First-principles data

Q: What does HSEsol give for Hf1 O8 Ti2 W1 [Cmm2] (remark: another spin order may be lower)?
A: The total spin moment is 2.00 μB/formula unit.

Task: estimate the r²SCAN result for Ag1 Co2 Cu1 [I4/mmm] (remark: another spin order may be lower).
Answer: net magnetisation 3.79 μB per formula unit

Task: estimate the r²SCAN result for Hf1 Se1 Si4 Zr2 [I4̄m2].
Answer: total spin moment 0.00 μB per formula unit

Q: What does PBEsol give for Ce1 Ga3 Pt1 [I4̄m2]?
A: The net magnetic moment is 0.43 μB/formula unit.

Q: What does r²SCAN+U give for Li4Cr2Ti3V3O16 [P1]?
A: The magnetic moment is 0.00 μB per formula unit.

Q: What does r²SCAN give for Eu1 Hg3 [P6₃/mmc]?
A: The net magnetic moment is 0.00 μB/formula unit.

Q: What does LDA give for fct CoPt?
A: The magnetic moment is 2.05 μB/formula unit.

Task: estimate the PBE+U result for B3 C1 Gd1 Ti1 [Pbam].
Answer: total spin moment per formula unit 0.00 μB

Q: What does PBEsol give for Fe1 S4 W3 [P1̄] (remark: another spin order may be lower)?
A: The magnetic moment per formula unit is 3.35 μB.

Task: estimate the r²SCAN result for Co6 Ga5 Ge1 [Cmmm].
Answer: total magnetic moment 0.00 μB/formula unit

Task: estimate the PBE result for K6 Te5 [R3̄].
Answer: net magnetic moment 0.00 μB/formula unit

Task: estimate the r²SCAN result for Ba2 N3 U1 [Cmme].
Answer: net magnetic moment 0.00 μB per formula unit

Q: What does r²SCAN give for Ga8 Li7 Te16 Tl1 [P4̄]?
A: The total magnetic moment is 0.00 μB/formula unit.

Q: What does r²SCAN give for KMoO2 [P-1]?
A: The magnetic moment per formula unit is 0.00 μB.

Q: What does HSE06 give for Np1 Os2 Si2 [I4/mmm]?
A: The net magnetisation is 3.76 μB per formula unit.

Q: What does PBEsol give for Ba3 Ni1 O4 [R3̄c]?
A: The total spin moment is 2.0 μB/formula unit.

Q: What does PBEsol give for In1 Mo1 O4 [Cmmm]?
A: The net moment is 1.00 μB/formula unit.

Q: What does r²SCAN give for NaYSe2 [Pmmn]?
A: The net magnetic moment is 0.00 μB per formula unit.

Q: What does r²SCAN give for iridium disulphide [Pnnm] (remark: the magnetic order is undecided)?
A: The net moment per formula unit is 0.00 μB.

Q: What does MS-PBEl give for Mn2 Ni4 Pd1 Pt1 [Pmmm] (remark: another spin order may be lower)?
A: The total magnetic moment is 10.85 μB per formula unit.

Q: What does r²SCAN+rVV10 give for Bi1 I4 Li1 [P2/c]?
A: The magnetic moment is 0.00 μB/formula unit.

Q: What does r²SCAN give for MgHf2Zn6 [P6/mmm]?
A: The net magnetisation is 0.00 μB per formula unit.

Q: What does r²SCAN give for Hf1 O3 Pu1 [Pnma]?
A: The magnetic moment is 0.00 μB per formula unit.

Q: What does r²SCAN+U give for As2 Cr1 Li1 O7 [C2]?
A: The magnetic moment is 0.00 μB/formula unit.

Q: What does r²SCAN give for Ga3 Ni2 [P3̄m1]?
A: The net magnetic moment per f.u. is 0.00 μB.

Q: What does r²SCAN give for B6 Be4 O12 Te1 [I4̄3m]?
A: The magnetic moment is 0.00 μB per formula unit.

Task: estimate the PBE+U result for Cr1 Ge1 Ni4 O8 [F4̄3m] (remark: another spin order may be lower).
Answer: total spin moment per formula unit 6.01 μB

Task: estimate the GAM result for Co1 Fe5 Ga2 [Pbam].
Answer: net moment 14.13 μB/formula unit

Q: What does r²SCAN give for Al1 Na1 S1 Se1 [Pna2₁]?
A: The magnetic moment is 0.00 μB/formula unit.

Task: estimate the r²SCAN result for Ir1 S6 Y3 [Ia3̄].
Answer: net magnetic moment 0.00 μB/formula unit

Task: estimate the r²SCAN+rVV10 result for WS4 [P4/mcc].
Answer: total magnetic moment 0.00 μB per formula unit

Task: estimate the LDA result for Ti2CrIr2NiIn2 [P-4m2] (remark: another spin order may be lower).
Answer: total magnetic moment per formula unit 0.99 μB